Computed values

Cr$_2$O$_3$S$_3$ in Cmm2 was studied in DFT-LDA (remark: another spin order may be lower), where its total spin moment equals 3.71 μB per formula unit.
In3Se4 in R-3m was studied in r2SCAN meta-GGA, where its total magnetic moment equals 0.00 μB/formula unit.
Within r²SCAN+U, Zn$_2$Mn$_3$O$_8$ (zinc manganese oxide) in C2/m is found to have a total spin moment per formula unit of 9.00 μB.
FeB-type TiSi in Pnma was studied in r2SCAN meta-GGA, where its magnetic moment equals 0.00 μB/formula unit.
HgNpVI$_6$ (mercury neptunium vanadium iodide) in P312 was studied in r²SCAN+U+rVV10, where its magnetic moment equals 6.00 μB/formula unit.
Mn6Fe3Ga in I41md was studied in r2SCAN meta-GGA, where its magnetic moment equals 0.00 μB per formula unit.
Within r²SCAN+rVV10, HgCdAs$_4$ (mercury cadmium arsenide) in Pc is found to have a total magnetic moment of 0.00 μB/formula unit.
MgNi$_2$(BO$_3$)$_2$ in Pnn2 was studied in r²SCAN+U, where its magnetic moment equals 0.00 μB/formula unit.
Mn$_2$Se$_3$ (manganese selenide) in R$\bar{3}$ was studied in r²SCAN+rVV10, where its magnetic moment per formula unit equals 8.0 μB.
YFe$_2$O$_6$ (yttrium iron oxide) in P$\bar{3}$1m was studied in r²SCAN-L (remark: other calculations of this phase find no net moment), where its magnetic moment equals 5.00 μB per formula unit.
Within DFT (PBE), intermetallic ErGa$_2$ in P6/mmm (remark: 4f moments left out) is found to have a total magnetic moment per formula unit of 0.00 μB.
Within r²SCAN+rVV10, ThSnI$_6$ (thorium tin iodide) in P2$_1$/m is found to have a magnetic moment of 0.00 μB per formula unit.
Fe2Mn3Pt2Ni in Pmm2 was studied in r2SCAN meta-GGA (remark: another spin order may be lower), where its magnetic moment equals 17.04 μB/formula unit.
Within r²SCAN+rVV10, Zr$_2$VTe$_4$ (zirconium vanadium telluride) in C2/m is found to have a net moment per formula unit of 0.00 μB.
TaVO4 in Cmmm was studied in PW91 (remark: other calculations of this phase find no net moment), where its net magnetic moment per formula unit equals 2.00 μB.
intermetallic MnNiRh$_{14}$ in P4/mmm was studied in r2SCAN meta-GGA, where its total spin moment per formula unit equals 0.66 μB.
Within DFT (PBEsol), intermetallic RuAg in Cmmm (remark: doubtful; another spin order may be lower) is found to have a total magnetic moment of 0.52 μB/formula unit.
PtGa2GeS4 in P1 was studied in r2SCAN meta-GGA, where its net moment equals 0.00 μB per formula unit.
Within r²SCAN+rVV10, Ag$_8$Hg$_8$NiSb$_7$Se$_{16}$ in P1 (remark: the magnetic order is undecided) is found to have a net magnetic moment per formula unit of 0.00 μB.
intermetallic ScIr$_2$Al in Fm$\bar{3}$m was studied in DFT (PBEsol), where its total spin moment equals 0.00 μB per formula unit.
Within PBE+U, SrCuMnF$_6$ (strontium copper manganese fluoride) in P$\bar{3}$1c (remark: another spin order may be lower) is found to have a net moment per formula unit of 4.00 μB.
Within optB86b-vdW, AlOCl in Pmmn is found to have a magnetic moment per formula unit of 0.00 μB.
Within r2SCAN meta-GGA, HfTi4N4 in I4/m is found to have a total spin moment per formula unit of 0.00 μB.
V$_2$WSe$_2$S$_4$ in P3m1 was studied in r²SCAN+rVV10, where its magnetic moment equals 1.96 μB/formula unit.